At the r2SCAN level, Mg3Y3IrSi2 in P-62m shows a cell volume V of 191.0 Å³ and a number of atoms in the cell of 9.
According to r2SCAN, the sodium gallium hydride NaGa$_2$H$_7$ in P2$_1$ has a cell volume V (Z = 2) of 289.0 Å³ and a volume per atom of 14.45 Å³.
According to HISS, Au$_4$BiIn$_2$Sb in Fmmm (remark: doubtful: it relaxed to a cell whose proportions differ from the given one's by over 8%) has a cell volume V (Z = 4) of 754.1 Å³.
At the r2SCAN level, the barium iron telluride BaFeTe$_3$ in Aea2 shows a cell volume V (20 atoms) of 670.0 Å³.
According to r2SCAN, corundum-type indium sesquioxide in R-3c has a cell volume V (hexagonal axes, Z = 6) of 382.5 Å³ and a volume per atom of 12.75 Å³.
At the PBE+D3(BJ) level, the tantalum platinum sulfide TaPt$_4$S$_{10}$ in C2/m shows a cell volume V (30 atoms) of 546.4 Å³.
According to PBEsol, TiNb2Mo3 in Cmm2 has a cell volume V (12 atoms) of 193.3 Å³.
According to PBE, AsGa$_2$N in P3m1 has a cell volume V (4 atoms) of 69.57 Å³.
According to SOGGA, CuIn intermetallic in P6/mmm has a cell volume V of 107.0 Å³ and a number of formula units Z of 3.
According to PBE, the lithium bismuth antimonide Li$_9$Bi$_2$Sb in Immm has a cell volume V (24 atoms) of 455.0 Å³.
At the r2SCAN level, Fe3Ni20B6 in Fm-3m shows a cell volume V (116 atoms) of 1116 Å³ and a volume per atom of 9.620 Å³.
At the PBEsol level, Ge4Bi3SbTe10 in Pm (remark: doubtful: the k-mesh, or the interpolation on it, may be too coarse) shows a cell volume V (18 atoms) of 562.8 Å³.
At the PET-MAD-S 1.6 (machine-learned potential) level, the cesium potassium chloride CsKCl$_2$ in P4/mmm shows a cell volume V of 151.7 Å³, a number of formula units Z of 1 and a volume per atom of 37.92 Å³.
According to PBEsol+D3(BJ), Au2MgSiO4 in C2/m has a cell volume V of 177.4 Å³ and a number of atoms in the cell of 16.
At the PET-OMAD-S (machine-learned potential) level, Mo$_3$Nb intermetallic in Cmcm shows a cell volume V of 252.8 Å³ and a number of formula units Z of 4.
According to r2SCAN, the platinum silver oxide PtAgO$_2$ in P2/m has a cell volume V (Z = 2) of 109.1 Å³ and a volume per atom of 13.63 Å³.
According to r2SCAN, T-yttrium niobate has a cell volume V (Z = 4) of 296.9 Å³.
According to PBEsol, InAl2AsPSb in C2 has a cell volume V of 611.8 Å³ and a number of formula units Z of 4.
According to PBEsol, TiTaNb$_2$ intermetallic in Fm-3m has a cell volume V (Z = 4) of 275.4 Å³.
At the SevenNet-0 (machine-learned potential) level, Sc2ZrNiCu2Ga3 in Amm2 shows a cell volume V (Z = 2) of 293.3 Å³ and a volume per atom of 16.30 Å³.
At the HSE06 level, Sr2CaGaN3 in P4/mmm shows a cell volume V of 129.5 Å³ and a number of formula units Z of 1.
According to PBEsol, the zinc lead tin selenide ZnPbSnSe$_3$ in P3m1 has a cell volume V (6 atoms) of 145.0 Å³.
According to PBEsol, As$_2$Cu$_4$Se in P-6m2 has a cell volume V (7 atoms) of 126.2 Å³.
At the r2SCAN level, the lanthanum niobium vanadium oxide La$_7$Nb$_{24}$VO$_{72}$ in P1 shows a cell volume V of 1455 Å³ and a number of atoms in the cell of 104.